Computed values

## In2MoO10Te2 [P21/c], Nb_Mo center
r²SCAN+rVV10 with HSE06 band edges results
transition level (+1/-1) above Ev: 1.58 eV
transition level (+1/-1) below Ec: 2.34 eV

## wurtzite-derived WZn3N4, Li_Zn center, site 2a at 0 0.17 0
hybrid DFT (HSE06) results
acceptor level (0/-1) above Ev: 0.12 eV
acceptor level (0/-1) below Ec: 3.72 eV

## pyrophyllite dehydroxylate (Al2Si4O11), B_Si center, site 2i at 0.23 0.51 0.7
hybrid DFT (HSE06) results
remark: further charges may be stable
acceptor level (0/-1) above Ev: 0.93 eV
acceptor level (0/-1) below Ec: 5.18 eV

## Ga5As3Se3 [Pmm2], Se_Ga center, site 2h at 0.5 0.17 0.5
DD-RSH-CAM results
remark: further charges may be stable
transition level (+3/+1) above Ev: 0.20 eV
transition level (+3/+1) below Ec: 1.49 eV
donor level (+1/0) above Ev: 0.61 eV
donor level (+1/0) below Ec: 1.08 eV
acceptor level (0/-1) above Ev: 0.74 eV
acceptor level (0/-1) below Ec: 0.96 eV

## hawleyite (cadmium(II) sulfide), S_Cd center
r²SCAN with HSE06 band edges results
remark: further charges may be stable
double donor level (+2/+1) above Ev: 0.24 eV
double donor level (+2/+1) below Ec: 1.87 eV
donor level (+1/0) above Ev: 0.83 eV
donor level (+1/0) below Ec: 1.27 eV

## ordered In0.875Al0.125As [F-43m], O_As center, site 16e at 0.88 0.88 0.88
r²SCAN+rVV10 with HSE06 band edges results
remark: further charges may be stable
donor level (+1/0) above Ev: 0.69 eV
donor level (+1/0) below Ec: 0.00 eV

## rock-salt strontium telluride, V_Te center
r²SCAN+rVV10 with HSE06 band edges results
remark: further charges may be stable
double donor level (+2/+1) above Ev: 1.01 eV
double donor level (+2/+1) below Ec: 1.43 eV
donor level (+1/0) above Ev: 2.05 eV
donor level (+1/0) below Ec: 0.40 eV

## terbium orthophosphate [I41/amd], C_O center
hybrid DFT (HSE06) results
remark: further charges may be stable; 4f levels left out
acceptor level (0/-1) above Ev: 4.17 eV
acceptor level (0/-1) below Ec: 3.71 eV
double acceptor level (-1/-2) above Ev: 5.17 eV
double acceptor level (-1/-2) below Ec: 2.71 eV